Ba₃Ta₆Si₄O₂₆ in P6̄2m was studied in r2SCAN with spin–orbit coupling, where its valence-band spin splitting equals 0.00 meV and its energy separation of the spin-split conduction bands equals 0.00 meV. V on Ta's site in amorphous Ta2O5 (mean over sites) was studied in r2SCAN meta-GGA (remark: the same calculation in HSE06 failed its lab check; a learned potential made the glass), where its (0/+) level relative to the valence band maximum equals 0.21 eV, its acceptor ionization energy (-/0) equals 2.20 eV, its (2-/-) level relative to the valence band maximum equals 2.82 eV and its (3-/2-) level relative to the valence band maximum equals 3.82 eV.